Computed values

Compound; Space group; Case; Theory; Remark; Result
Mg2Ge2P3As; C2; -; HSE06; -; θD from elastic constants 375.3 K
KSbF6; R-3; -; PBEsol; -; "frequency of the lowest Γ-point optical mode (negative values denote imaginary frequencies) 55.76 1/cm; orientationally averaged electronic relative permittivity εr,∞ 2.054; orientationally averaged refractive index in the long-wavelength limit 1.433; birefringence n∥ − n⊥ relative to the optic axis 0.013"
P-43m Cu3TaS4(110) on Fm-3m BaF2(110); -; -; r2SCAN+rVV10 with HSE06 band edges; -; "band offset VBM(Cu3TaS4) − VBM(BaF2) 4.33 eV; band offset CBM(Cu3TaS4) − CBM(BaF2) -1.66 eV"
NbFeSn; F-43m; -; r2SCAN; -; "Sn 5p orbital occupancy per atom 3.0; barycentre of the filled part of the Sn 5p band referenced to the Fermi energy -3.04 eV"
SrCoO3; C2/c; -; r2SCAN+U; -; "TN 12 K; magnetic transition temperature from mean-field theory (MFT) 15 K; Curie-Weiss temperature θCW -9.7 K; magnon bandwidth 9.3 meV; maximum magnon velocity 3.1 km/s; lowest magnon velocity 2.4 km/s"
In7AlP8; F-43m; Fe_i defect; r2SCAN+rVV10; -; "binding energy for single-Fe insertion -2.54 eV; V(host + one Fe atom) − V(host) 8.1 Å^3; change in total magnetic moment of the cell on adding one Fe atom 2 μB"
TiO2; -; Al migration by the interstitial mechanism, anatase, charge +3; HSE06; this method missed its lab check; 3D migration barrier 1.12 eV
WFeCo2; Fm-3m; -; r2SCAN; -; "imaginary part of the interband dielectric function at 0.5 eV 24; imaginary part of the interband dielectric function at 0.75 eV 26; imaginary part of the interband dielectric function at 1 eV 18; imaginary part of the interband dielectric function at 1.25 eV 20; imaginary part of the interband dielectric function at 1.5 eV 23; imaginary part of the interband dielectric function at 2 eV 28"
Rb2Cu2HfTe4; C222; Bi_Te defect, 1 of 16 replaced; HSE06; -; "computed largest eigenvalue gap in the neighborhood of the Fermi level 0.940 eV; computed energy gap between occupied and unoccupied states 0.771 eV; cell spin magnetic moment 1 μB; largest on-site spin moment 0.257 μB"
Sr3SnTe4; P4/mmm; hole transport; r2SCAN + spin-orbit coupling; The undoped crystal's own electrons and holes change the coefficient by 10 μV/K or more up to 10¹⁸ per cm³ at 900 K, and the second set's often at heavier doping and lower temperature too. Those values hang on the gap, and on giving electrons and holes the same relaxation time. r2SCAN usually makes a gap too narrow. HSE06 gives these bands a gap of 1.06 eV; "thermoelectric power at 600 K and a carrier density of 1e+18 cm⁻³ 479 μV K⁻¹; thermoelectric power at 600 K and a carrier density of 1e+19 cm⁻³ 282 μV K⁻¹; thermoelectric power at 600 K and a carrier density of 1e+20 cm⁻³ 108 μV K⁻¹; thermoelectric power at 600 K and a carrier density of 1e+21 cm⁻³ 71 μV K⁻¹"
Na2Bi(AsO4)(CO3); P21/m; -; r2SCAN; -; "main component Vzz of the EFG tensor at Na -0.62 ×10²¹ V/m²; sodium electric field gradient (EFG) asymmetry parameter 0.77; Na quadrupolar coupling constant CQ (absolute value) 1.56 MHz; highest NQR transition frequency for Na 0.851 MHz; main component Vzz of the EFG tensor at Bi -21.8 ×10²¹ V/m²; bismuth electric field gradient (EFG) asymmetry parameter 0.10"
ZrNiCuGa; F-43m; -; r2SCAN; -; "shortest Ni–Ga distance 2.65 Å; shortest Zr–Cu distance 2.65 Å; shortest Zr–Ni distance 2.65 Å"